{"formula": "a-(ZnO)0.706(In2O3)0.176(WO3)0.118", "xc": "r²SCAN+rVV10", "remark": "a learned potential made the glass", "electronic dielectric constant": 4.35, "static relative permittivity": 15.9}
{"formula": "CrPd4", "sg": "I4/m", "xc": "r2SCAN meta-GGA", "d ln M/d ln V": 0.63, "bulk modulus under hydrostatic loading [GPa]": 170}
{"formula": "Np3O12Tl2Zn", "sg": "C2/m", "xc": "r2SCAN meta-GGA", "magnetic moment [μB per atom]": 0.06}
{"formula": "LaGe", "sg": "Cmcm", "xc": "r2SCAN meta-GGA", "La 5d PDOS at E_F (states/eV/La atom)": 0.85, "La 4f PDOS at E_F (states/eV/La atom)": 0.076, "Ge 4s PDOS at E_F (states/eV/Ge atom)": 0.012, "Ge 4p PDOS at E_F (states/eV/Ge atom)": 0.23}
{"formula": "CrMnO12V4", "sg": "P1", "xc": "r²SCAN+U", "Pugh's ratio B/G": 2.10, "speed of longitudinal sound waves [km/s]": 5.70, "shear sound velocity [km/s]": 3.08, "average sound velocity [km/s]": 3.43, "Θ_D [K]": 430, "κ_min [W/mK]": 1.2}
{"formula": "K7N12Cl", "sg": "R-3", "xc": "r2SCAN meta-GGA", "ρλ product along the least favorable axis [×10⁻¹⁶ Ω m²]": 107, "degree of transport spin polarisation [%]": 100}
{"formula": "AuBe5-type Cu5Zr", "xc": "r2SCAN meta-GGA", "ρ [g cm⁻³]": 8.55, "energy relative to the most stable decomposition products [meV per atom]": 1, "energy of cohesion [eV atom⁻¹]": 4.33, "density of states at the Fermi level [per eV per atom]": 0.63}
{"formula": "AsSe6Ti2", "sg": "C2/m", "xc": "r²SCAN+rVV10", "remark": "metallic, and in good metals electrons carry most of the heat", "Pugh's ratio B/G": 2.15, "speed of longitudinal sound waves [km/s]": 3.31, "shear sound velocity [km/s]": 1.77, "average sound velocity [km/s]": 1.98, "Θ_D [K]": 207, "κ_min [W/mK]": 0.47}
{"formula": "MnNbRh6", "sg": "P4/mmm", "case": "neutral vacancy on the Mn sublattice, supercell of 32 atoms", "xc": "r2SCAN meta-GGA", "average outward relaxation of the first-neighbor shell around the defect [Å]": -0.028, "largest displacement magnitude among host-lattice atoms [Å]": 0.037}
{"formula": "CaCuS3Sc", "sg": "Pnma", "xc": "r2SCAN meta-GGA", "computed direct band gap [eV]": 1.28}
{"formula": "a-B5C90N5 (at.%, density 3.092 g/cm³)", "xc": "r²SCAN+rVV10", "remark": "a learned potential made the glass", "vibrational specific heat (harmonic, T = 500 K) [J/g·K]": 1.22, "vibrational specific heat (harmonic, T = 600 K) [J/g·K]": 1.41}
{"formula": "PdC10N2H8Cl4", "sg": "P-1", "xc": "r²SCAN+rVV10", "energy above hull (E_hull) [meV per atom]": 279, "energy of cohesion [eV atom⁻¹]": 4.75, "ρ [g cm⁻³]": 2.12}
{"formula": "GeIn2O6Zn", "sg": "R3", "xc": "r2SCAN meta-GGA", "energy above hull (E_hull) [meV per atom]": 45, "energy of cohesion [eV atom⁻¹]": 4.49, "ρ [g cm⁻³]": 6.88}
{"formula": "CuPt2Sc", "sg": "P4/mmm", "xc": "r2SCAN meta-GGA", "magnitude of C_Q(Cu) [MHz]": 14.1, "Cu NQR frequency ν_NQR (highest line) [MHz]": 7.04}
{"formula": "CrGeS3", "sg": "P21/m", "xc": "r²SCAN+rVV10", "remark": "may be too low, without LO-TO splitting", "phonon cut-off frequency ν_max [1/cm]": 361}
{"formula": "O7SrTi2Zr", "sg": "C2", "xc": "r²SCAN-L", "CBM effective mass [mₑ]": 2.08}
{"formula": "O6Sn3W", "sg": "C2/c", "xc": "r²SCAN+rVV10", "Sn phonon band center [1/cm]": 121, "W phonon band center [1/cm]": 194, "O phonon band center [1/cm]": 419}
{"formula": "Ag3F6La", "sg": "P21/c", "xc": "r2SCAN meta-GGA", "computed direct band gap [eV]": 1.85}
{"formula": "Cr6V7", "sg": "R-3m", "case": "+3% isotropic strain within the (0001) plane", "xc": "MACE-MPA-0 (machine-learned potential)", "strain energy per atom [meV per atom]": 18.67, "average in-plane stress (tensile positive) [GPa]": 7.438}
{"formula": "CaK2O7V2", "sg": "P-1", "xc": "r²SCAN shifted to the HSE06 gap", "RI (long-wavelength limit)": 1.82, "high-frequency dielectric constant": 3.30, "refractive index n (λ = 589 nm)": 1.86, "long-wavelength birefringence": 0.107, "Δn(589 nm)": 0.114, "Abbe's number": 29}
{"formula": "La2Rh3ZnSi4", "sg": "P-4m2", "case": "neutral Si vacancy (site 2 of 3), 40-atom cell", "xc": "r2SCAN meta-GGA", "average outward relaxation of the first-neighbor shell around the defect [Å]": -0.054, "largest displacement magnitude among host-lattice atoms [Å]": 0.073}
{"formula": "ordered Sr0.5Ca0.5SbAs", "sg": "Pm", "xc": "r²SCAN+rVV10", "As 4p orbital occupancy per atom": 3.9, "occupied As 4p band center relative to the Fermi level [eV]": -3.04}
{"formula": "Ga2SrTe4", "sg": "Cccm", "case": "(001)-oriented surface, a half-occupied layer of Sr termination above Te, from the bulk band edges", "xc": "HSE06 hybrid DFT", "surface ionization potential [eV]": 4.24}
{"formula": "LaNiOs", "sg": "Imma", "xc": "r2SCAN meta-GGA", "volume magnetization μ_0M [T]": 0.022, "DOS spin polarization at E_F [%]": -13}